Calculated properties

Mg3P2O8 (space group Cmce, #64), biaxially strained by +2% in the (001) plane by DFT (r2SCAN) -> longest P–X distance (X = first-shell neighbor) 1.587 Å, lattice strain Δd/d_0 of the (001) planes -1.307 %
CsKPo (space group P4/nmm, #129) by r2SCAN with spin–orbit coupling -> band gap E_g including spin-orbit coupling (r2SCAN) 1.41 eV
MnOF (space group P41212, #92) by r2SCAN+U shifted to the HSE06 gap -> refractive index perpendicular to the c axis at 589 nm 2.40, n (E ∥ c, λ = 589 nm) 2.45
RhF3 (space group Pnma, #62) by hybrid DFT (HSE06) -> calculated minimum direct energy gap 3.07 eV, bandgap calculated with spin–orbit coupling (SOC) 2.98 eV